First-principles data

* lonsdaleite (carbon): PET-MAD-S 1.6 (machine-learned potential) unit cell volume (4 atoms) 22.61 Å³
* Ba2SnPbO6 (I4/m): SevenNet-l3i5 (machine-learned potential) unit-cell volume (20 atoms) 312.2 Å³, volume per atom 15.61 Å³
* YbOsF6 (Fm-3m): r2SCAN volume of the conventional unit cell 581.4 Å³, number of formula units Z 4, volume per atom 18.17 Å³
* hexagonal cesium magnesium chloride: SevenNet-l3i5 (machine-learned potential) volume of the unit cell (Z = 2) 300.0 Å³
* InAl3As2N2 (C2): PET-OMAD-S+D3(BJ) (machine-learned potential) volume of the unit cell 259.9 Å³, number of formula units Z 2
* Rb3K5Be8O12 (R3): r2SCAN+rVV10 unit-cell volume (hexagonal axes) 1126 Å³, number of formula units Z 3
* Mg3In2Se6 (R3): r2SCAN conventional cell volume (hexagonal axes) 932.2 Å³, number of formula units Z 3, volume per atom 28.25 Å³
* Ge2Si5C (Cm): r2SCAN cell volume 302.3 Å³, number of atoms in the cell 16, volume per atom 18.89 Å³
* Cd3HgS4 (P-43m): PET-OMAD-S (machine-learned potential) volume of the conventional unit cell 199.0 Å³, number of atoms in the cell 8, volume per atom 24.87 Å³
* K2SnWO6 (P4/mmm): TPSS volume of the conventional unit cell (Z = 1) 130.9 Å³
* CsHS (cesium hydrosulfide) (P2_1/m): PBEsol+D4 cell volume V (6 atoms) 171.0 Å³
* CuAlO2 (copper aluminum oxide) (R3m): PBEsol unit cell volume (hexagonal axes, 12 atoms) 132.1 Å³
* LiGaS2 (lithium thiogallate) (I-42d): PET-MAD-S 1.6+D3(BJ) (machine-learned potential) volume of the unit cell (16 atoms) 313.4 Å³, volume per atom 19.58 Å³
* spinel tricobalt tetraselenide (Fd-3m): r2SCAN+rVV10 unit-cell volume 980.6 Å³, number of formula units Z 8
* CuCNSe (Cmc2_1): PET-OMAD-S (machine-learned potential) unit cell volume (Z = 4) 305.9 Å³, volume per atom 19.12 Å³
* Ta4Mn (P-1): PBEsol conventional cell volume 81.03 Å³, number of formula units Z 1